Compound	Symmetry	Functional	Result
MoNi₄	No. 166	EAM (force field)	cell volume (hexagonal axes, Z = 3) 181.5 Å³; volume per atom 12.10 Å³
ordered ScAl₀.₂₅Ga₀.₇₅	No. 8	SG4	volume of the unit cell 307.7 Å³; number of atoms in the cell 16
Ba₂O₆TiZr	No. 225	TPSS	unit cell volume 553.3 Å³; number of formula units Z 4; volume per atom 13.83 Å³
Lu2V2O7	P-1	r²SCAN+U	conventional cell volume 306.9 Å³; number of formula units Z 2
NTa₂Zr	No. 129	DFT-PBEsol	cell volume 120.5 Å³; number of formula units Z 2; volume per atom 15.06 Å³
B₂CLuNi₂	No. 139	MACE-MPA-0 (machine-learned potential)	cell volume V 126.2 Å³; number of formula units Z 2
Br₆Cs₂Np	No. 225	DFT-PBEsol	conventional cell volume 1316 Å³; number of atoms in the cell 36; volume per atom 36.56 Å³
SbTaTi	No. 139	DFT-HSE06	unit cell volume (12 atoms) 230.5 Å³